First-principles data

Zr2NbSn intermetallic (P4/mmm, #123) by r2SCAN (remark: metallic, and in good metals electrons carry most of the heat) → K/μ 2.49, longitudinal sound velocity 4.87 km s⁻¹, shear-wave speed cs 2.49 km s⁻¹, average sound speed v_avg 2.79 km s⁻¹, Debye temperature 300 K, minimal lattice thermal conductivity (k_min) 0.72 W/m-K
ErCsP4O12 (P2_1/c, #14) by r2SCAN → K/μ 1.61, longitudinal sound velocity 5.41 km s⁻¹, shear-wave speed cs 3.15 km s⁻¹, average sound speed v_avg 3.50 km s⁻¹, Debye temperature 439 K, minimal lattice thermal conductivity (k_min) 1.2 W/m-K
cesium rubidium indium bromide Cs3Rb2InBr6 (C2/m, #12) by r2SCAN+rVV10 → K/μ 2.57, longitudinal sound velocity 2.50 km s⁻¹, shear-wave speed cs 1.27 km s⁻¹, average sound speed v_avg 1.42 km s⁻¹, Debye temperature 121 K, minimal lattice thermal conductivity (k_min) 0.23 W/m-K
ScVRu2 intermetallic (P4/mmm, #123) by r2SCAN (remark: metallic, and in good metals electrons carry most of the heat) → K/μ 2.05, longitudinal sound velocity 6.31 km s⁻¹, shear-wave speed cs 3.43 km s⁻¹, average sound speed v_avg 3.83 km s⁻¹, Debye temperature 465 K, minimal lattice thermal conductivity (k_min) 1.2 W/m-K
BaHf2N3 (Immm) by r2SCAN (remark: metallic, and in good metals electrons carry most of the heat) → K/μ 1.91, longitudinal sound velocity 5.35 km s⁻¹, shear-wave speed cs 2.97 km s⁻¹, average sound speed v_avg 3.31 km s⁻¹, Debye temperature 397 K, minimal lattice thermal conductivity (k_min) 1.0 W/m-K
Ba3Ag2In intermetallic (P4/mmm, #123) by r2SCAN (remark: metallic, and in good metals electrons carry most of the heat) → K/μ 1.92, longitudinal sound velocity 2.71 km s⁻¹, shear-wave speed cs 1.50 km s⁻¹, average sound speed v_avg 1.67 km s⁻¹, Debye temperature 151 K, minimal lattice thermal conductivity (k_min) 0.29 W/m-K
La(CN2)F (P21/m) by r2SCAN → K/μ 2.35, longitudinal sound velocity 5.45 km s⁻¹, shear-wave speed cs 2.84 km s⁻¹, average sound speed v_avg 3.18 km s⁻¹, Debye temperature 398 K, minimal lattice thermal conductivity (k_min) 1.1 W/m-K
PbFCl-type PbIF by r2SCAN+rVV10 → K/μ 1.87, longitudinal sound velocity 2.51 km s⁻¹, shear-wave speed cs 1.40 km s⁻¹, average sound speed v_avg 1.56 km s⁻¹, Debye temperature 156 K, minimal lattice thermal conductivity (k_min) 0.33 W/m-K
copper uranium oxide CuUO4 (P2_1/c, #14) by r2SCAN → K/μ 2.57, longitudinal sound velocity 4.84 km s⁻¹, shear-wave speed cs 2.45 km s⁻¹, average sound speed v_avg 2.74 km s⁻¹, Debye temperature 346 K, minimal lattice thermal conductivity (k_min) 0.97 W/m-K
Sc3Ru intermetallic (Cmcm, #63) by r2SCAN (remark: metallic, and in good metals electrons carry most of the heat) → K/μ 2.52, longitudinal sound velocity 4.92 km s⁻¹, shear-wave speed cs 2.51 km s⁻¹, average sound speed v_avg 2.81 km s⁻¹, Debye temperature 303 K, minimal lattice thermal conductivity (k_min) 0.73 W/m-K
Zr2TiAl intermetallic (Fm-3m, #225) by r2SCAN (remark: metallic, and in good metals electrons carry most of the heat) → K/μ 2.52, longitudinal sound velocity 5.46 km s⁻¹, shear-wave speed cs 2.79 km s⁻¹, average sound speed v_avg 3.12 km s⁻¹, Debye temperature 342 K, minimal lattice thermal conductivity (k_min) 0.83 W/m-K
Ni(BF4)F (C2/c) by r2SCAN+U → K/μ 1.66, longitudinal sound velocity 4.52 km s⁻¹, shear-wave speed cs 2.61 km s⁻¹, average sound speed v_avg 2.90 km s⁻¹, Debye temperature 382 K, minimal lattice thermal conductivity (k_min) 1.1 W/m-K
titanium vanadium fluoride TiVF6 (R-3, #148) by r2SCAN+U → K/μ 0.54, longitudinal sound velocity 4.01 km s⁻¹, shear-wave speed cs 2.93 km s⁻¹, average sound speed v_avg 3.16 km s⁻¹, Debye temperature 392 K, minimal lattice thermal conductivity (k_min) 0.95 W/m-K
Mn3O4 (Pbcm) by r2SCAN+U → K/μ 2.40, longitudinal sound velocity 6.82 km s⁻¹, shear-wave speed cs 3.53 km s⁻¹, average sound speed v_avg 3.95 km s⁻¹, Debye temperature 542 K, minimal lattice thermal conductivity (k_min) 1.6 W/m-K
copper zinc aluminum telluride Cu2ZnAlTe4 (I-42m, #121) by r2SCAN+rVV10 (remark: metallic, and in good metals electrons carry most of the heat) → K/μ 3.11, longitudinal sound velocity 3.81 km s⁻¹, shear-wave speed cs 1.81 km s⁻¹, average sound speed v_avg 2.04 km s⁻¹, Debye temperature 203 K, minimal lattice thermal conductivity (k_min) 0.46 W/m-K
C2H4NaO6P (P2/c, #13) by r2SCAN+rVV10 → K/μ 1.51, longitudinal sound velocity 4.75 km s⁻¹, shear-wave speed cs 2.81 km s⁻¹, average sound speed v_avg 3.12 km s⁻¹, Debye temperature 430 K, minimal lattice thermal conductivity (k_min) 1.2 W/m-K